Calculated properties

r2SCAN+U gives MnLiOF (P3m1, No. 156) a shear modulus μ of 18 GPa and a modulus of elasticity in tension of 51 GPa. r²SCAN gives the Ga2Au2ZrHf(0001) surface (P-6m2, No. 187) (Hf termination above Au and, on the other side, Au termination above Ga) an average surface energy of 1.74 J m-2 and an azimuthally averaged mean surface stress (tensile > 0) of -1.7 N/m. r²SCAN gives GaKAs2O7 (P-1, No. 2) (remark: has imaginary modes) a high-frequency dielectric constant of 2.92, an index of refraction (n) of 1.71, a linear birefringence of 0.043, a reflectance in the transparent region below the gap of 0.069, an electronic polarizability αe of 14.2 Å³ per formula unit and a highest polar longitudinal optical phonon frequency of 975 cm-1. r2SCAN with HSE06 band edges gives a Ba-for-Rb substitution in Li2Rb2SiO4 (P-1, No. 2) (Wyckoff position 2i (0.29, 0.73, 0.02), at the chemical potential limit that most favours the defect) (remark: further charges may be stable) a formation energy with the Fermi level at midgap of -0.48 eV.